{"compound": "CsAg₃F₆", "space_group": "Cmmm", "method": "DFT (LDA)", "unit cell volume [Å³]": 327.2, "number of atoms in the cell": 20}
{"compound": "BaAgSn3", "space_group": "I4mm", "method": "DFT-PBEsol", "unit cell volume (Z = 2) [Å³]": 280.0}
{"compound": "2H-niobium ditelluride", "space_group": "P6₃/mmc", "method": "DFT (LDA)", "unit cell volume [Å³]": 151.4, "number of formula units Z": 2}
{"compound": "MoCo2Be20", "space_group": "Fd-3m", "method": "DFT (r2SCAN)", "unit cell volume [Å³]": 1604, "number of formula units Z": 8}
{"compound": "SnPtO₄", "space_group": "I4₁md", "method": "hybrid DFT (HSE06)", "unit cell volume [Å³]": 272.5, "number of atoms in the cell": 24}
{"compound": "PbNiCo₂O₄", "space_group": "P2/m", "method": "DFT-PBE", "unit cell volume (Z = 1) [Å³]": 91.40, "volume per atom [Å³]": 11.42}
{"compound": "AgZn₂BO₄", "space_group": "I4̄2m", "method": "hybrid DFT (HSE06)", "unit cell volume (Z = 2) [Å³]": 167.4}
{"compound": "YB", "space_group": "Cmcm", "method": "SCAN", "unit cell volume [Å³]": 146.1, "number of atoms in the cell": 8}
{"compound": "SrCeN₂", "space_group": "I4₁/amd", "method": "DFT (r2SCAN)", "unit cell volume (Z = 4) [Å³]": 276.2, "volume per atom [Å³]": 17.26}
{"compound": "Ag₂ClI", "space_group": "P3m1", "method": "DFT-PBEsol", "unit cell volume (4 atoms) [Å³]": 117.7}
{"compound": "MgZrTe₂", "space_group": "P6₃/mmc", "method": "r2SCAN+rVV10", "unit cell volume (Z = 2) [Å³]": 200.6}
{"compound": "GdIr", "space_group": "P6₃/mmc", "method": "HISS", "unit cell volume [Å³]": 91.48, "number of formula units Z": 2}
{"compound": "ThRhGa", "space_group": "P6̄2m", "method": "DFT-PBEsol", "unit cell volume (Z = 3) [Å³]": 177.6}
{"compound": "lanthanum sesquiselenide", "space_group": "C2/m", "method": "DFT-PBEsol", "unit cell volume (Z = 4) [Å³]": 671.7}
{"compound": "Ca₄SnGeS₆", "space_group": "C2/m", "method": "DFT-PBEsol", "unit cell volume [Å³]": 534.1, "number of formula units Z": 2, "volume per atom [Å³]": 22.26}
{"compound": "Co₂MnTi₃(PO₄)₆", "space_group": "P1", "method": "r2SCAN+U", "unit cell volume (Z = 1) [Å³]": 439.2}
{"compound": "VW₂GeSi₅", "space_group": "I4mm", "method": "DFT-PBE", "unit cell volume [Å³]": 246.7, "number of formula units Z": 2}
{"compound": "Zr₂Ni₇", "space_group": "C2/m", "method": "EAM (force field)", "unit cell volume (Z = 2) [Å³]": 223.9}
{"compound": "Ti₂AuC MAX phase", "method": "DFT (LDA)", "unit cell volume (Z = 2) [Å³]": 105.7}
{"compound": "MnCoRuSn", "space_group": "F-43m", "method": "DFT (r2SCAN)", "unit cell volume (Z = 4) [Å³]": 232.0, "volume per atom [Å³]": 14.50}
{"compound": "chalcopyrite MgSiP2", "space_group": "I-42d", "method": "MS2", "unit cell volume (Z = 4) [Å³]": 331.0}
{"compound": "TiVP4O14", "space_group": "P1", "method": "MACE-MPA-0+D3(BJ) (machine-learned potential)", "unit cell volume (Z = 1) [Å³]": 261.8}
{"compound": "ThVO4", "space_group": "I41/amd", "method": "DFT (r2SCAN)", "unit cell volume (Z = 4) [Å³]": 350.6}
{"compound": "silver tetrathiophosphate", "space_group": "I4̄2m", "method": "DFT (r2SCAN)", "unit cell volume [Å³]": 347.4, "number of formula units Z": 2, "volume per atom [Å³]": 21.71}